First-principles data

tetragonal BCFeY (space group P4/nmm) by r2SCAN → per-atom electron population of the occupied Y(4d) states 1.9, per-atom electron population of the occupied Fe(3d) states 6.7, mean energy of the filled iron 3d states measured from the Fermi level -2.43 eV, per-atom electron population of the occupied B(2p) states 2.6, mean energy of the filled boron 2p states measured from the Fermi level -4.18 eV, per-atom electron population of the occupied C(2p) states 3.3
orthorhombic IrScZr (space group Pnma) by r2SCAN → calculated electronic band gap 0.00 eV
orthorhombic InS (indium monosulfide) (space group Immm) by r²SCAN+rVV10 → electron band mass 0.31 m₀ [expt.: InS (orthorhombic, Pnnm): electron mass = 0.4 m_e]
tetragonal BeCl5Tl3 (space group I4/mcm) by r²SCAN+rVV10 → density-of-states mass of conduction electrons 1.1 m₀, effective density of states in the conduction band at 300 K 2.9e+19 cm⁻³, gap to the next-higher conduction band 0.29 eV, hole effective mass 1.9 m₀, hole DOS effective mass 7.6 m₀, effective density of states at the valence band edge at 300 K 5.3e+20 cm⁻³
orthorhombic Co5Fe (space group Cmmm) by r2SCAN → cell volume per atom 11.1 Å³/atom
AgIn3P2Se2 (space group P-4m2), N on Se's site by r²SCAN+rVV10 with HSE06 band edges → N_unpaired (q = 0) 1, N_unpaired (q = -1) 0.00
Cs3U2O6(PO4) (space group C2/c) by r2SCAN → mass per unit volume 5.59 g/cm³
MgNiCu4Zn2 (space group P4/mmm) by r2SCAN → partial DOS of Ni 3d states at EF per eV and Ni atom 0.84, partial DOS of Cu 3d states at EF per eV and Cu atom 0.095, partial DOS of Zn 3d states at EF per eV and Zn atom 0.008